rhombohedral Sb (R-3m), on the r2SCAN+rVV10 structure by RPA (remark: Reuss's bound; only a stand-in for this quantity) -> bulk modulus 37 GPa [lab value: bulk modulus 39.8 GPa]
Ba3CaPdO6 (R-3c), holes by r2SCAN with spin–orbit coupling -> Seebeck coefficient at 300 K (doping 1e+18 per cm³) 606 μV/K, Seebeck coefficient at 300 K (doping 1e+19 per cm³) 409 μV/K, Seebeck coefficient at 300 K (doping 1e+20 per cm³) 218 μV/K, Seebeck coefficient at 300 K (doping 1e+21 per cm³) 69 μV/K
Ni2GaS3 (Cc, no. 9) by r²SCAN -> volume 17.7 Å³ per atom
olivine-type Tm2ZnS4, 300 K by r²SCAN -> frequency below which heat is carried (50%) 32 cm-1, frequency below which heat is carried (90%) 70 cm-1
Fd-3m La2Hf2O7(110) on Fm-3m Pt(110) by r2SCAN+rVV10 (remark: this method missed its lab check) -> electronic permittivity of the film along the normal 4.33
AgBiCoF6 (P-31c, no. 163) by HSE -> sizes of the largest moments within atomic spheres (Co) 2.66 μB
Zr2Pd2Zn (P4/mbm) by r²SCAN -> mean Bader charge (Zr) 1.62 e, mean Bader charge (Pd) -1.48 e, mean Bader charge (Zn) -0.28 e
SrZr2F11 (Ibam, no. 72) by r²SCAN -> magnetisation 0.051 T, spin polarisation at Fermi level -100 %
ordered AgBSe0.5S1.5 (C2, no. 5) by r²SCAN -> mean electron effective mass 0.39 electron masses
GeAsTe3 (P-31m) by r2SCAN+rVV10 -> electron mass (in the ab plane) 0.10 m_e, electron mass (along c) 0.24 m_e
Sr3In11 (Immm) by r²SCAN -> width of hyperbolic range 0.00 eV, mean interband ε2 from 800 to 2500 nm 46
Hf2TiCrN4 (Pmm2, no. 25) by r²SCAN (remark: doubtful: it includes the strain energy of another functional's geometry) -> formation energy -1.67 eV per atom